First-principles data

Fe3Ir (space group P4/mmm) by r²SCAN -> Ir spin moment magnitude (with SOC) 0.82 Bohr magnetons, net spin magnetic moment including spin–orbit interaction 9.54 μB per formula unit
TaFeRhGa (space group F-43m) by r²SCAN -> Fe spin moment magnitude (with SOC) 1.98 Bohr magnetons, Rh spin moment magnitude (with SOC) 0.15 Bohr magnetons
LiBa4Np3O12 (lithium barium neptunium oxide) (space group Im-3m, #229) by r²SCAN -> Np spin moment magnitude (with SOC) 1.60 Bohr magnetons
intermetallic TaCrPt2 (space group P4/mmm, #123) by r²SCAN -> Ta spin moment magnitude (with SOC) 0.38 Bohr magnetons, Cr spin moment magnitude (with SOC) 2.63 Bohr magnetons, net spin magnetic moment including spin–orbit interaction 2.30 μB per formula unit
SrBiPuO6 (strontium bismuth plutonium oxide) (space group P-31c, #163) by r2SCAN+U -> Pu spin moment magnitude (with SOC) 1.16 Bohr magnetons
LiAc2MoO6 (lithium actinium molybdenum oxide) (space group P21/c, #14) by r2SCAN+U -> Mo spin moment magnitude (with SOC) 0.52 Bohr magnetons, net spin magnetic moment including spin–orbit interaction 1.00 μB per formula unit
Rh2AuIn (space group Fm-3m) by r²SCAN -> Rh spin moment magnitude (with SOC) 0.34 Bohr magnetons, net spin magnetic moment including spin–orbit interaction 0.66 μB per formula unit
HgMnBr5 (space group P-1) by r2SCAN+U+rVV10 -> Mn spin moment magnitude (with SOC) 4.02 Bohr magnetons, net spin magnetic moment including spin–orbit interaction 4.01 μB per formula unit
Ni2IrSi (nickel iridium silicide) (space group P4/mmm, #123) by r²SCAN -> Ni spin moment magnitude (with SOC) 0.41 Bohr magnetons, net spin magnetic moment including spin–orbit interaction 0.80 μB per formula unit
intermetallic Fe2Pd2Au (space group C2/m, #12) by r²SCAN -> Fe spin moment magnitude (with SOC) 3.28 Bohr magnetons, Pd spin moment magnitude (with SOC) 0.30 Bohr magnetons, net spin magnetic moment including spin–orbit interaction 7.04 μB per formula unit
RuLi4SbO6 (space group C2, #5) by r²SCAN -> Ru spin moment magnitude (with SOC) 0.61 Bohr magnetons